DFT-HSE06 gives Dy<sub>5</sub>Ru<sub>2</sub>Te<sub>2</sub> (Cmce) (remark: 4f levels left out) a theoretical band gap of 0.00 eV.

r2SCAN+U gives CaMnRuO6 (P312) (at 600 K) a 50% thermal conductivity accumulation frequency at 100 nm grain size of 84 cm⁻¹ and a 90% thermal conductivity accumulation frequency at 100 nm grain size of 226 cm⁻¹.